| Compound | Symmetry | Case | Method | Remark | Result |
|---|---|---|---|---|---|
| strontium palladium nitride (Sr6PdN) | C2/m, no. 12 | - | r2SCAN+rVV10 | - | bulk modulus 20 GPa |
| LaMn2PN | Cmcm | - | r2SCAN meta-GGA | - | average Bader charge of La 1.70 e; average Bader charge of Mn 0.76 e; average Bader charge of P -1.54 e; average Bader charge of N -1.69 e |
| Sc2B2N | R-3m, no. 166 | - | r2SCAN meta-GGA | - | electron-phonon resistivity at 300 K 17 μΩ cm |
| Ba2(PO4)I | P21/c | - | r2SCAN meta-GGA | - | m*_DOS (electrons) 0.53 m_0; 300 K effective density of conduction-band states NC 9.7e+18 cm^-3; energy separation between the two lowest conduction bands 0.33 eV; mh* 3.1 m_0; density-of-states mass md* for holes 4.6 m_0; Nv at 300 K 2.5e+20 cm^-3 |
| HfZrTi2P2 | I4mm | - | r2SCAN meta-GGA | - | average Bader charge of Hf 1.27 e; average Bader charge of Zr 1.33 e; average Bader charge of Ti 0.77 e; average Bader charge of P -2.07 e |
| LiCr2(PO4)3 | Cc, no. 9 | - | r2SCAN+U | - | magnetic moment 0.2 μB per atom |
| Y3InS6 | Cmc21 | -1.5% uniaxial strain along [100] | HSE06 hybrid DFT | - | length of lattice vector a 10.52 angstrom; lattice parameter b 13.41 angstrom; c-axis lattice parameter 6.596 angstrom; ρ 4.094 g/cm³; average nearest-neighbor distance 2.569 angstrom; smallest first-neighbour distance of sulfur 2.422 angstrom |
| manganese iron titanium oxide (MnFeTi2O6) | P1, no. 1 | - | HSE06 hybrid DFT | - | largest sphere-integrated Mn moment magnitude 4.15 μ_B; largest sphere-integrated Fe moment magnitude 3.42 μ_B |
| FeCo7 intermetallic | Fm-3m, no. 225 | - | r2SCAN meta-GGA | - | ρ 8.87 g/cm³; E_coh per atom 4.73 eV atom⁻¹; N(EF) 0.60 per eV per atom |
| indium aluminum phosphide (In2AlP3) | I-4m2, no. 119 | - | r2SCAN meta-GGA | signs depend on the cell's orientation | electro-optic tensor element r51 -1.80 pm/V; electro-optic tensor element r13 -1.66 pm/V |
| zirconium niobium telluride (ZrNbTe4) | C2/m, no. 12 | 2D slab, 1-layer | r2SCAN+D3(BJ) | - | workfunction 4.7 eV |
| tantalum vanadium oxide (TaVO4) | I41md, no. 109 | - | r2SCAN+U | - | rate of change of the band gap with pressure -9.4 meV/GPa; computed change in band gap per unit volumetric strain 2.19 eV; computed dE_g^dir/d ln V 1.62 eV; fractional change in magnetic moment per fractional change in volume 0.15; hydrostatic bulk modulus 232 GPa |
| rubidium silver lead chloride (Rb2AgPbCl6) | P21/c, no. 14 | - | r2SCAN+rVV10 | - | worst-axis resistivity scaling figure of merit ρ0 × λ 73.9 ×10⁻¹⁶ Ω m² |
| silver zinc indium telluride (AgZn2InTe4) | I-42m, no. 121 | Mg at the In position (MgIn), in the growth limit that most favours this defect | r2SCAN+rVV10 with HSE06 band edges | - | ΔHf (EF = E_VBM + Eg/2) 0.12 eV |
| Li4RhGeO6 | C2 | - | r2SCAN meta-GGA | - | magnetic moment 0.0 μB per atom |
| TiTa4 intermetallic | R-3m, no. 166 | ε_biax = -2.4% in the (0001) plane | r2SCAN meta-GGA | - | ε⊥ (normal to the (0001) plane) 2.494 % |
| Sc2Ni intermetallic | Fd-3m, no. 227 | - | r2SCAN meta-GGA | - | magnetic moment 0.0 μB per atom |
| MgAl5 intermetallic | P-6m2, no. 187 | - | r2SCAN meta-GGA | - | average Bader charge of Mg 1.39 e; average Bader charge of Al -0.28 e |
| Ba5Sb2OS | P4/mmm, no. 123 | - | r2SCAN+rVV10 | - | bulk modulus 39 GPa |
| GeIrO4 | Cmmm, no. 65 | - | HSE06 hybrid DFT | - | computed smallest valence-to-conduction band separation at the same k-point 0.84 eV |
| HoIn3 intermetallic | Pm-3m, no. 221 | - | r2SCAN meta-GGA | without LO-TO splitting | top zone-centre optical mode 144 cm-1 |
| magnesium tin chloride (MgSnCl6) | R-3, no. 148 | - | r2SCAN meta-GGA | - | formation energy per atom -1.5 eV atom⁻¹ |
| AlPS4 | P222, no. 16 | electron carriers | r2SCAN+SOC | - | S at carrier concentration 1e+18 cm⁻³ and T = 900 K -766 uV/K; S at carrier concentration 1e+19 cm⁻³ and T = 900 K -568 uV/K; S at carrier concentration 1e+20 cm⁻³ and T = 900 K -369 uV/K; S at carrier concentration 1e+21 cm⁻³ and T = 900 K -170 uV/K |
| Sc4C2SbSe | P-6m2 | - | r2SCAN meta-GGA | - | EFG tensor eigenvalue Vzz for C 0.33 ×10²¹ V/m²; quadrupole asymmetry parameter for carbon 0.00; EFG tensor eigenvalue Vzz for Sb -34.6 ×10²¹ V/m²; quadrupole asymmetry parameter for antimony 0.00; absolute value of the nuclear quadrupole coupling constant of antimony 455 MHz; position of the highest-frequency peak in the antimony NQR spectrum 136 MHz |